Calculated properties

According to DFT-HSE06, C₇H₄O₂SZn in C2/c, No. 15 has a calculated layer band gap of 3.81 eV.

At the DFT-HSE06 level, NbTe2 in Fmm2 shows a calculated layer band gap of 0.42 eV.

According to DFT-HSE06, Ti₂I₃Br in Pmn2₁, No. 31 has a calculated layer band gap of 2.53 eV.

According to DFT-HSE06, GaSCl in Pmn2₁, No. 31 has a calculated layer band gap of 4.60 eV.